formula; space group; functional; result
hexagonal Bi₂RuZr₃Y₃; P6̄2m; r2SCAN+rVV10; "net magnetization 0.15 T; electron spin polarisation at εF -10 %"
rhombohedral VNa₂KBr₆; R3; r2SCAN+U+rVV10; net magnetization 0.078 T
NiPd5Al2; Pbam; r2SCAN meta-GGA; "net magnetization 0.12 T; electron spin polarisation at εF -55 %"
K2RuBr2F4; C2/m; r2SCAN meta-GGA; net magnetization 0.12 T
rhombohedral SnNp₃Cs₃Se₈; R3̄m; r2SCAN+rVV10; "net magnetization 0.24 T; electron spin polarisation at εF 33 %"
monoclinic V₂ZnMgO₆; Cm; r2SCAN+U; net magnetization 0.18 T
triclinic C₁₄H₁₈CuMo₄N₁₀O₁₃; P1̄; r2SCAN+rVV10; net magnetization 0.019 T
triclinic V₃Ra₂HP₆O₂₂; P1̄; r2SCAN+U; net magnetization 0.16 T
Ba2AgNi3F12; C2/m; r2SCAN+U; net magnetization 0.046 T
trigonal Tc₂NiO₈; P3̄m1; r2SCAN+U+rVV10; net magnetization 0.14 T
rhombohedral CrCo₂RbCl₈; R3̄; r2SCAN+U+rVV10; net magnetization 0.12 T
tetragonal Cu₂SrTl₂F₇; I4/mmm; r2SCAN meta-GGA; "net magnetization 0.064 T; electron spin polarisation at εF -100 %"
triclinic IrAuF₆; P1̄; r2SCAN+rVV10; net magnetization 0.21 T
CuMg3Sn2S8; Imm2; r2SCAN meta-GGA; "net magnetization 0.040 T; electron spin polarisation at εF -82 %"